1. SiGe2P3 (space group No. 2): r2SCAN+D3(BJ) density ρ 3.471 g cm⁻³, average nearest-neighbor distance 2.282 Å, a 6.209 Å, cell parameter along the b axis 6.209 Å, unit-cell parameter c 7.906 Å, mean nearest-neighbour (NN) distance of silicon for a coordination number of 4 2.288 Å
2. Zn7Cd8MoSi16P32 (space group No. 82): r2SCAN density ρ 3.74 g cm⁻³, energy above the convex hull of competing phases 51 meV/atom, cohesive energy (E_coh) 3.54 eV per atom
3. a-FeZrCoSi (atomic ratio Fe:Zr:Co:Si = 74:13:6:7): r2SCAN (remark: a learned potential made the glass; some cells are partly ordered) density ρ 7.35 g cm⁻³
4. Al4Sb3As (space group P-43m): r2SCAN+rVV10 density ρ 4.14 g cm⁻³, energy above the convex hull of competing phases 25 meV/atom, cohesive energy (E_coh) 3.61 eV per atom
5. melt-quenched amorphous Ti–Si–O (20.7 at.% Ti, 12.7 at.% Si and 66.7 at.% O): r2SCAN+rVV10 (remark: a learned potential made the glass) density ρ 3.092 g cm⁻³, Young modulus 80.848 GPa, mean coordination of the cations 4.793, avg. bond length 1.808 Å, energy of formation from the elements -3.135 eV per atom
6. thallium copper oxide (TlCu3O2) (space group No. 12): r2SCAN+U density ρ 7.34 g cm⁻³, energy above the convex hull of competing phases 27 meV/atom
7. thulium scandium sulfide (Tm2Sc3S6) (space group No. 12): r2SCAN density ρ 4.99 g cm⁻³, energy above the convex hull of competing phases -4 meV/atom, D(EF) 0.42 per eV per atom
8. ordered InSb0.5P0.5 (space group No. 122): r2SCAN+rVV10 density ρ 5.34 g cm⁻³, energy above the convex hull of competing phases 24 meV/atom, cohesive energy (E_coh) 3.15 eV per atom
9. intermetallic CaAu2In2 (space group No. 139): r2SCAN density ρ 9.304 g cm⁻³, average nearest-neighbor distance 2.869 Å, a 4.350 Å, unit-cell parameter c 12.52 Å, average nearest-neighbor distance at the 16-coordinate Ca site 3.583 Å
10. uranium zirconium carbide (UZr2C3) (space group No. 71): r2SCAN density ρ 9.13 g cm⁻³, energy above the convex hull of competing phases 10 meV/atom, cohesive energy (E_coh) 7.38 eV per atom, D(EF) 0.54 per eV per atom
11. strontium thulium silicide (Sr3Tm2Si5) (space group No. 71): r2SCAN density ρ 4.80 g cm⁻³, energy above the convex hull of competing phases 146 meV/atom, D(EF) 0.41 per eV per atom
12. melt-quenched amorphous Hf–Y–La–Al–O (15.8 at.% Hf, 13.6 at.% Y, 5.5 at.% La, 1.8 at.% Al and 63.2 at.% O): r2SCAN+rVV10 (remark: a learned potential made the glass) density ρ 7.10 g cm⁻³